Computed values

Compound & Space group & System & Method & Remark & Result & expt. \\
\hline
AgZrO5P & C2/c & - & r2SCAN & - & static dielectric constant ε0 21 & - \\
F-43m gallium antimonide (110)/Fd-3m lanthanum zirconate (110) interface & - & - & r2SCAN+rVV10 & - & interfacial work of separation 0.511 J/m^2; shortest interatomic distance across the interface 1.90 angstrom; interfacial dipole shift 1.31 eV & - \\
CrAg3O4F & P-43m & - & r2SCAN & - & average Bader volume per Ag atom 18.5 Å^3; average Bader volume per Cr atom 7.2 Å^3; average Bader volume per O atom 13.3 Å^3; average Bader volume per F atom 11.6 Å^3 & - \\
BaCa2Sb2 & P-3m1 & - & HSE06 + spin-orbit coupling & - & Seebeck coefficient at zero doping and 900 K with 1/τ(E) ∝ DOS(E) -567 μV K⁻¹ & - \\
LaSi2P6 & Cmc21 & C substitutional on P (C_{P}), crystallographic site 4a located at 0, 0.16, 0.72 & HSE06 & - & charge-state transition level (0/−1) referenced to the VBM 0.39 eV; charge-state transition level (0/−1) under the CBM 1.07 eV & - \\
In2PtSe5 & R-3m & - & r2SCAN+rVV10 & - & formation enthalpy -0.5 eV per atom & - \\
Sc2C & P-3m1 & - & r2SCAN & metallic, and in good metals electrons carry most of the heat & K/μ 2.38; speed of longitudinal sound waves 6.40 km s⁻¹; vt 3.32 km s⁻¹; average acoustic velocity 3.72 km s⁻¹; T_Debye 422 K; minimum phonon thermal conductivity 1.1 W/(m·K) & - \\
Cu3BaSi2 & C2/m & - & r2SCAN & - & C_abs/V of a small sphere in water (400–700 nm) 20 μm²/μm³; C_abs/V of a small sphere in water (700–1350 nm) 6.4 μm²/μm³ & - \\
Imma Zn2SnO4(100) [spinel (110)] on P-4m2 CdZnTe2(100) [zincblende (110)] & - & - & r2SCAN+rVV10 & - & interfacial work of separation 0.88 J/m^2; shortest interatomic distance across the interface 1.93 angstrom; interfacial dipole shift -0.17 eV & - \\
ordered Ag3In0.2Al0.8 & P4/mmm & - & r2SCAN & - & average interband ε₂ between 800 and 2500 nm 15 & - \\
Rh3Mg2Ge & P-3m1 & - & r2SCAN & - & B0 165 GPa & - \\
Pnnm ruthenium diphosphide (010)/Fm-3m barium telluride (100) junction & - & - & r2SCAN+rVV10 with HSE06 band edges & - & valence-band edge of the film above that of the substrate -0.15 eV; conduction-band edge of the film above that of the substrate -1.15 eV & - \\
In2CdGeN4 & I-42m & for T = 300 K & r2SCAN & - & lattice thermal conductivity κL 36 W/(m·K); phonon thermal conductivity of the isotopically pure crystal 38 W/(m·K); lattice thermal conductivity κL for 100 nm grains 13 W/(m·K); phonon thermal diffusivity 16 mm²/s; isochoric heat capacity Cv 2.20 MJ/(m³ K); heat-capacity-weighted mean anharmonic linewidth relative to frequency (%) 0.54 & - \\
Tl6ZnCs6Ge6 & Pa-3 & - & r2SCAN & - & net spin moment 0.0 μB/atom & - \\
FeNb2Si2 & Immm & - & r2SCAN & - & formation enthalpy -0.6 eV per atom & - \\
Fe2WCSn & P4/mmm & +2% biaxial strain in the (001) plane & LDA & doubtful & MAE (positive for easy axis) 0.091 meV atom⁻¹; MCA energy density (+ easy axis, − easy plane) 1.161 MJ/m³ & - \\
half-Heusler PdMgSb & - & - & the RPA on the volume (on r2SCAN's orbitals) & - & RPA equilibrium volume 20.45 A^3/atom & - \\
cubic SnBaO3 & - & - & HSE06 & - & theoretical band gap 2.5 eV & band gap 3.1 eV (perovskite) \\
Ni7Fe & Fm-3m & - & r2SCAN & - & number of electrons in occupied 3d states per Fe atom 6.6; mean energy of the filled iron 3d states measured from the Fermi level -3.67 eV; number of electrons in occupied 3d states per Ni atom 8.8; mean energy of the filled nickel 3d states measured from the Fermi level -2.40 eV & - \\
CoSn4 & Ccce & (110) surface, 5.4 Å film & PBEsol & - & surface energy 0.5 J/m^2 & - \\
HgKRbO & Imm2 & - & r2SCAN+rVV10 & - & effective electron mass in the b direction 0.40 mₑ; a-axis electron effective mass 1.6 mₑ; effective electron mass in the c direction 30 mₑ & - \\
BaCm(PO4)2 & C2/c & - & r2SCAN & - & dNN(P–O) 1.53 angstrom; nearest-neighbour distance d(Cm–O) 2.33 angstrom; dNN(Ba–O) 2.77 angstrom & - \\
KCa3SbO6 & R-3c & - & r2SCAN & - & electron mass m* in the basal (ab) plane 0.43 mₑ; effective electron mass in the c direction 0.45 mₑ & - \\
pyrite-type MnTe2(100) surface & Pa-3 & terminated by Te over Mn & r2SCAN+rVV10 & - & isotropic surface stress f (tensile positive) 0.8 N/m & - \\